DFT results

Si₃F₁₀ [Pm], gap: HSE06, wavelength: 589, thickness: 500
functional: r2SCAN with independent particles and HSE06's gap, at 589 nm
n at 589 nm (for ħω < direct E_g): 1.36
double refraction at 589 nm (if that is longer than the direct-gap wavelength): 0.184